Calculated properties

Compound & Symmetry & Method & Result \\
\hline
Ni$_{2}$Pt$_{6}$Ga & P4$_{2}$/mnm, tetragonal & DFT (r2SCAN) & Ni 3d PDOS at E$_{F}$ (states/eV/Ni atom) 1.02; Pt 5d PDOS at E$_{F}$ (states/eV/Pt atom) 0.56; Ga 4s PDOS at E$_{F}$ (states/eV/Ga atom) 0.099; Ga 4p PDOS at E$_{F}$ (states/eV/Ga atom) 0.11 \\
LaMg$_{2}$Zn$_{4}$ & I4/mmm, tetragonal & DFT (r2SCAN) & La 5d PDOS at E$_{F}$ (states/eV/La atom) 1.00; La 4f PDOS at E$_{F}$ (states/eV/La atom) 0.11; Zn 3d PDOS at E$_{F}$ (states/eV/Zn atom) 0.007 \\
CuFe$_{2}$Se$_{4}$ & Fd$\bar{3}$m, cubic & DFT (r2SCAN) & Cu 3d PDOS at E$_{F}$ (states/eV/Cu atom) 0.26; Fe 3d PDOS at E$_{F}$ (states/eV/Fe atom) 1.17; Se 4p PDOS at E$_{F}$ (states/eV/Se atom) 0.50 \\
La2YIn3 & P4/mmm & DFT (r2SCAN) & La 5d PDOS at E$_{F}$ (states/eV/La atom) 0.59; La 4f PDOS at E$_{F}$ (states/eV/La atom) 0.082; Y 4d PDOS at E$_{F}$ (states/eV/Y atom) 0.53; In 5s PDOS at E$_{F}$ (states/eV/In atom) 0.049; In 5p PDOS at E$_{F}$ (states/eV/In atom) 0.22 \\
MoNi$_{2}$Rh & Pnma, orthorhombic & DFT (r2SCAN) & Mo 4d PDOS at E$_{F}$ (states/eV/Mo atom) 0.77; Ni 3d PDOS at E$_{F}$ (states/eV/Ni atom) 0.57; Rh 4d PDOS at E$_{F}$ (states/eV/Rh atom) 0.51 \\
HfZnGe & I4/mmm, tetragonal & DFT (r2SCAN) & Hf 5d PDOS at E$_{F}$ (states/eV/Hf atom) 0.57; Zn 3d PDOS at E$_{F}$ (states/eV/Zn atom) 0.012; Ge 4s PDOS at E$_{F}$ (states/eV/Ge atom) 0.015; Ge 4p PDOS at E$_{F}$ (states/eV/Ge atom) 0.24 \\
CsGdAuTe3 & Cmcm & r2SCAN+rVV10 & Gd 5d PDOS at E$_{F}$ (states/eV/Gd atom) 0.15; Gd 4f PDOS at E$_{F}$ (states/eV/Gd atom) 0.053; Au 5d PDOS at E$_{F}$ (states/eV/Au atom) 0.38; Te 5s PDOS at E$_{F}$ (states/eV/Te atom) 0.005; Te 5p PDOS at E$_{F}$ (states/eV/Te atom) 0.75 \\
FePd$_{9}$Bi$_{2}$ & P4/mmm, tetragonal & DFT (r2SCAN) & Fe 3d PDOS at E$_{F}$ (states/eV/Fe atom) 1.38; Pd 4d PDOS at E$_{F}$ (states/eV/Pd atom) 0.28; Bi 6s PDOS at E$_{F}$ (states/eV/Bi atom) 0.035; Bi 6p PDOS at E$_{F}$ (states/eV/Bi atom) 0.49 \\
YRh4Ga3 & R-3m & DFT (r2SCAN) & Y 4d PDOS at E$_{F}$ (states/eV/Y atom) 0.21; Rh 4d PDOS at E$_{F}$ (states/eV/Rh atom) 0.25; Ga 4s PDOS at E$_{F}$ (states/eV/Ga atom) 0.014; Ga 4p PDOS at E$_{F}$ (states/eV/Ga atom) 0.17 \\
Sc$_{2}$SiSe & Cmcm, orthorhombic & DFT (r2SCAN) & Sc 3d PDOS at E$_{F}$ (states/eV/Sc atom) 0.74; Si 3p PDOS at E$_{F}$ (states/eV/Si atom) 0.12; Se 4p PDOS at E$_{F}$ (states/eV/Se atom) 0.053 \\
La$_{2}$AgAl$_{5}$ & Cmcm, orthorhombic & DFT (r2SCAN) & La 5d PDOS at E$_{F}$ (states/eV/La atom) 1.03; La 4f PDOS at E$_{F}$ (states/eV/La atom) 0.092; Ag 4d PDOS at E$_{F}$ (states/eV/Ag atom) 0.074; Al 3p PDOS at E$_{F}$ (states/eV/Al atom) 0.28 \\
BaRh$_{2}$In$_{2}$ & C2/m, monoclinic & DFT (r2SCAN) & Ba 5d PDOS at E$_{F}$ (states/eV/Ba atom) 0.18; Rh 4d PDOS at E$_{F}$ (states/eV/Rh atom) 0.38; In 5s PDOS at E$_{F}$ (states/eV/In atom) 0.036; In 5p PDOS at E$_{F}$ (states/eV/In atom) 0.23 \\
Sc$_{2}$AlSnC & P4/mmm, tetragonal & DFT (r2SCAN) & Sc 3d PDOS at E$_{F}$ (states/eV/Sc atom) 0.78; Al 3p PDOS at E$_{F}$ (states/eV/Al atom) 0.28; Sn 5s PDOS at E$_{F}$ (states/eV/Sn atom) 0.052; Sn 5p PDOS at E$_{F}$ (states/eV/Sn atom) 0.15; C 2p PDOS at E$_{F}$ (states/eV/C atom) 0.14 \\
ZrBi$_{3}$ & Cmcm, orthorhombic & r2SCAN+rVV10 & Zr 4d PDOS at E$_{F}$ (states/eV/Zr atom) 0.64; Bi 6s PDOS at E$_{F}$ (states/eV/Bi atom) 0.036; Bi 6p PDOS at E$_{F}$ (states/eV/Bi atom) 0.32 \\
Ca$_{2}$RhPt$_{4}$Ge$_{3}$ & P$\bar{4}$m2, tetragonal & DFT (r2SCAN) & Ca 3d PDOS at E$_{F}$ (states/eV/Ca atom) 0.25; Rh 4d PDOS at E$_{F}$ (states/eV/Rh atom) 1.44; Pt 5d PDOS at E$_{F}$ (states/eV/Pt atom) 0.37; Ge 4s PDOS at E$_{F}$ (states/eV/Ge atom) 0.054; Ge 4p PDOS at E$_{F}$ (states/eV/Ge atom) 0.42 \\
Fe$_{5}$Ge & Cmmm, orthorhombic & DFT (r2SCAN) & Fe 3d PDOS at E$_{F}$ (states/eV/Fe atom) 0.52; Ge 4s PDOS at E$_{F}$ (states/eV/Ge atom) 0.046; Ge 4p PDOS at E$_{F}$ (states/eV/Ge atom) 0.24 \\